Calculated properties

CaNiSi2 (Cmcm)
functional: DFT (r2SCAN)
volume of the unit cell: 266.7 Å³
number of atoms in the cell: 16

Ti3W3Si4 (Amm2)
functional: DFT (r2SCAN)
unit-cell volume: 290.6 Å³
number of atoms in the cell: 20

Zr5Te (C2/m)
functional: DFT (r2SCAN)
unit cell volume: 274.7 Å³
number of formula units Z: 2

Sr2Si2As3P (C2)
functional: DFT (PBEsol)
cell volume: 385.1 Å³
number of formula units Z: 2

Tb6AuTe5 (C2/m)
functional: DFT (r2SCAN)
volume of the conventional unit cell (Z = 2): 703.9 Å³
volume per atom: 29.33 Å³

C2ZnN2Se2 (P2_1/c)
functional: r2SCAN+D3(BJ)
unit cell volume: 269.2 Å³
number of atoms in the cell: 14
volume per atom: 19.23 Å³

LiPd2Sn (Fm-3m)
functional: DFT (r2SCAN)
unit cell volume (Z = 4): 251.1 Å³
volume per atom: 15.69 Å³

BeHgGe2As4 (I-4)
functional: r2SCANh
cell volume (Z = 2): 356.0 Å³

Ca2ZnO3 (P-3m1)
functional: MACE-MPA-0 (machine-learned potential)
unit cell volume: 76.10 Å³
number of formula units Z: 1

YScInGa (F-43m)
functional: r2SCAN+D3(BJ)
cell volume V: 356.1 Å³
number of formula units Z: 4

ordered ScZr0.5Ti0.5Co2 (P4/mmm)
functional: MACE-MPA-0 (machine-learned potential)
cell volume V (8 atoms): 119.3 Å³

Tl3TaTe4 (I-43m)
functional: DFT (PBEsol)
conventional cell volume: 548.4 Å³
number of atoms in the cell: 16